DFT results

Task: estimate the r2SCAN+rVV10 result for Cl6CuKZr (space group P-31c, no. 163).
Answer: zz component of the K electric-field-gradient tensor in its principal axis system -0.85 ×10²¹ V/m², K quadrupolar asymmetry parameter ηQ 0.00, magnitude of CQ(K) 1.24 MHz, highest nuclear quadrupole resonance frequency of potassium 0.621 MHz, zz component of the Cu electric-field-gradient tensor in its principal axis system 1.20 ×10²¹ V/m² and Cu quadrupolar asymmetry parameter ηQ 0.00

Q: What does DFT (r2SCAN) give for Na2GeO3 (sodium germanate) (space group Cmc2_1, no. 36)?
A: The zz component of the Na electric-field-gradient tensor in its principal axis system is -0.50 ×10²¹ V/m², the Na quadrupolar asymmetry parameter ηQ is 0.77, the magnitude of CQ(Na) is 1.25 MHz, the highest nuclear quadrupole resonance frequency of sodium is 0.684 MHz, the zz component of the Ge electric-field-gradient tensor in its principal axis system is -12.0 ×10²¹ V/m² and the Ge quadrupolar asymmetry parameter ηQ is 0.79.

Q: What does DFT (r2SCAN) give for La12Co2Ir5 (space group C2/m)?
A: The zz component of the Co electric-field-gradient tensor in its principal axis system is -6.61 ×10²¹ V/m², the Co quadrupolar asymmetry parameter ηQ is 0.38, the magnitude of CQ(Co) is 67.2 MHz and the highest nuclear quadrupole resonance frequency of cobalt is 14.2 MHz.

Q: What does DFT (r2SCAN) give for Al3Sc2Zn (space group Fmmm, no. 69)?
A: The zz component of the Zn electric-field-gradient tensor in its principal axis system is 3.66 ×10²¹ V/m², the Zn quadrupolar asymmetry parameter ηQ is 0.02, the magnitude of CQ(Zn) is 10.8 MHz and the highest nuclear quadrupole resonance frequency of zinc is 3.24 MHz.